Rh1 Ti2 [#139] by mBEEF => average volume per atom 15.1 Å³ per atom
Ca5Cu2Rh2O12 [P1] by r2SCAN+U => average volume per atom 12.6 Å³ per atom
Mo3 Nb1 Se7 Te1 [#156] by rev-vdW-DF2 => average volume per atom 21.4 Å³ per atom
N1 Ti2 Zr1 [#12] by PET-MAD-S 1.6 (machine-learned potential) => average volume per atom 15.1 Å³ per atom